Computed values

Compound	Symmetry	Theory	Result
orthorhombic MgSO4 (magnesium sulphate)	Pmn21, No. 31	DFT-LDA	volume of the unit cell (Z = 2) 123.2 Å³
trigonal ClF2In	P3221, No. 154	r2SCAN+rVV10	unit cell volume (Z = 6) 407.5 Å³